At the r2SCAN+SOC level, holes in La2ScTaO7 (Imma) shows a Seebeck coefficient α for a doping density of 1e+18/cm³ at 900 K of 770 μV/K, a Seebeck coefficient α for a doping density of 1e+19/cm³ at 900 K of 571 μV/K, a Seebeck coefficient α for a doping density of 1e+20/cm³ at 900 K of 374 μV/K and a Seebeck coefficient α for a doping density of 1e+21/cm³ at 900 K of 181 μV/K. At the PET-OMAD-S+D3(BJ) (machine-learned potential) level, a sheet of TiSn4S5Se5 (Cm) (1 layer) shows a cleavage energy of 0.6 J m-2. According to r2SCAN+rVV10, ScZr5CuTe2 (Amm2) has a formation energy per atom of -0.6 eV/atom. According to hybrid DFT (HSE06), F-43m SiGe(110) on P-4m2 AlInP2(112) [zincblende (110)], fit 2 (remark: not checked against measurements) has a VBO (SiGe − AlInP2) of 0.90 eV and a CBO (SiGe − AlInP2) of -0.26 eV.